DFT results

DFT (r2SCAN) gives ReTm2C2 [Pnma] (remark: metallic, and in good metals electrons carry most of the heat) a bulk over shear modulus of 1.61, a longitudinal sound speed of 4.71 km/s, a transverse sound speed of 2.75 km/s, a mean sound speed of 3.05 km/s, a Debye temperature of 362 K and a minimum lattice thermal conductivity of 0.90 W/(m K).
DFT (r2SCAN) gives Th2BO8P [P2_1/c] a bulk over shear modulus of 2.43, a longitudinal sound speed of 5.46 km/s, a transverse sound speed of 2.82 km/s, a mean sound speed of 3.15 km/s, a Debye temperature of 418 K and a minimum lattice thermal conductivity of 1.2 W/(m K).
r²SCAN+rVV10 gives BaSbTe3 [P2_12_12_1] a bulk over shear modulus of 1.70, a longitudinal sound speed of 2.91 km/s, a transverse sound speed of 1.67 km/s, a mean sound speed of 1.85 km/s, a Debye temperature of 168 K and a minimum lattice thermal conductivity of 0.32 W/(m K).
DFT (r2SCAN) predicts that Zn6RhNi5 [Cmmm] (remark: metallic, and in good metals electrons carry most of the heat) has a bulk over shear modulus of 3.81, a longitudinal sound speed of 5.06 km/s, a transverse sound speed of 2.23 km/s, a mean sound speed of 2.52 km/s, a Debye temperature of 328 K and a minimum lattice thermal conductivity of 1.0 W/(m K).
r²SCAN+U gives MnGaF5 [C2/c] a bulk over shear modulus of 2.43, a longitudinal sound speed of 5.76 km/s, a transverse sound speed of 2.97 km/s, a mean sound speed of 3.33 km/s, a Debye temperature of 424 K and a minimum lattice thermal conductivity of 1.2 W/(m K).
DFT (r2SCAN) predicts that GaIn2Sc [P4/mmm] (remark: metallic, and in good metals electrons carry most of the heat) has a bulk over shear modulus of 2.51, a longitudinal sound speed of 3.95 km/s, a transverse sound speed of 2.01 km/s, a mean sound speed of 2.26 km/s, a Debye temperature of 244 K and a minimum lattice thermal conductivity of 0.59 W/(m K).
DFT (r2SCAN) gives PdFeTi2Sb2 [I-42d] a bulk over shear modulus of 1.72, a longitudinal sound speed of 4.98 km/s, a transverse sound speed of 2.85 km/s, a mean sound speed of 3.17 km/s, a Debye temperature of 358 K and a minimum lattice thermal conductivity of 0.86 W/(m K).
DFT (r2SCAN) gives C15 Pt2Ho (remark: metallic, and in good metals electrons carry most of the heat) a bulk over shear modulus of 2.24, a longitudinal sound speed of 4.19 km/s, a transverse sound speed of 2.21 km/s, a mean sound speed of 2.47 km/s, a Debye temperature of 279 K and a minimum lattice thermal conductivity of 0.69 W/(m K).
DFT (r2SCAN) predicts that PbK2F4 [Pbam] has a bulk over shear modulus of 2.45, a longitudinal sound speed of 3.39 km/s, a transverse sound speed of 1.74 km/s, a mean sound speed of 1.95 km/s, a Debye temperature of 217 K and a minimum lattice thermal conductivity of 0.53 W/(m K).
r²SCAN+rVV10 gives C20H22N2NiO10S2 [P-1] a bulk over shear modulus of 2.04, a longitudinal sound speed of 4.43 km/s, a transverse sound speed of 2.41 km/s, a mean sound speed of 2.69 km/s, a Debye temperature of 376 K and a minimum lattice thermal conductivity of 1.1 W/(m K).
DFT (r2SCAN) predicts that PdCa3 [Cmcm] (remark: metallic, and in good metals electrons carry most of the heat) has a bulk over shear modulus of 1.97, a longitudinal sound speed of 3.85 km/s, a transverse sound speed of 2.12 km/s, a mean sound speed of 2.36 km/s, a Debye temperature of 222 K and a minimum lattice thermal conductivity of 0.45 W/(m K).
r²SCAN+rVV10 gives Al2GeTe [I-42d] a bulk over shear modulus of 1.76, a longitudinal sound speed of 5.03 km/s, a transverse sound speed of 2.86 km/s, a mean sound speed of 3.18 km/s, a Debye temperature of 317 K and a minimum lattice thermal conductivity of 0.67 W/(m K).
r²SCAN+rVV10 gives Sn2CaSe3 [Immm] a bulk over shear modulus of 1.77, a longitudinal sound speed of 4.24 km/s, a transverse sound speed of 2.41 km/s, a mean sound speed of 2.68 km/s, a Debye temperature of 266 K and a minimum lattice thermal conductivity of 0.56 W/(m K).
r²SCAN+U predicts that SmMn(SeO3)2Cl [P-1] has a bulk over shear modulus of 1.93, a longitudinal sound speed of 4.19 km/s, a transverse sound speed of 2.32 km/s, a mean sound speed of 2.58 km/s, a Debye temperature of 306 K and a minimum lattice thermal conductivity of 0.78 W/(m K).
r²SCAN+rVV10 gives Ba5Te4S [Immm] a bulk over shear modulus of 1.73, a longitudinal sound speed of 3.49 km/s, a transverse sound speed of 1.99 km/s, a mean sound speed of 2.21 km/s, a Debye temperature of 191 K and a minimum lattice thermal conductivity of 0.35 W/(m K).
DFT (r2SCAN) gives BiGaTeO6 [P-31c] a bulk over shear modulus of 2.16, a longitudinal sound speed of 5.82 km/s, a transverse sound speed of 3.11 km/s, a mean sound speed of 3.47 km/s, a Debye temperature of 442 K and a minimum lattice thermal conductivity of 1.2 W/(m K).